Computed values

Compound	Symmetry	Method	Remark	Total spin moment [μB per formula unit]
Sc2SiBSe	P-6m2	r²SCAN	-	0.00
SrSnS3	Pnma	HSE06+D3	-	0.00
Cs2LiVO4	Cmc21	r2SCAN+rVV10	-	0.00
GdAgO	P4/nmm	HSE	another spin order may be lower	7.03
AgCrP2Se6	C2	LDA	-	3.0
ScSb5O14	P-1	r²SCAN	-	0.00
PbHf3O8	Immm	HSE	-	0.00
Ru2Al2Co	R3m	BEEF-vdW	another spin order may be lower	0.94
Cu4MnSi2S7	C2	PBEsol+SOC	other calculations of this phase find no net moment	5.00
Be2TiN2	P63/mmc	r2SCANh	-	0.00
Sc2MoMn5B2	P4/mbm	r²SCAN	-	10.13
calcite-type CoCO3	-	B3LYP	-	0.00
Li2Si	R-3m	r2SCAN+rVV10	-	0.00
LiGaF3	P-31m	r²SCAN	-	0.00
CrS2	I-42d	LDA	doubtful: the cells may be in different spin or electronic states, so their differences needn't come from the stated change	1.92
CuPtO3	Cmmm	r²SCAN	-	0.00
CsHo2Te3	P63/mmc	r²SCAN	4f moments left out	0.00
Te5O12F6	P-3	HSE06+D3	-	0.00
Co3Pt2Cu3	P4mm	LDA	-	5.50
MoSbAs22Te12Se24	Pm	r2SCAN+rVV10	-	0.00
NiCuAuSe	Pmm2	r2SCAN+rVV10	-	0.00
Ti6Cu8O3	P-3	r²SCAN	-	0.00
Nb2Rh2BiSb	P-4m2	HISS	another spin order may be lower	2.00
NiZnSn	F-43m	r2SCAN+rVV10	-	0.00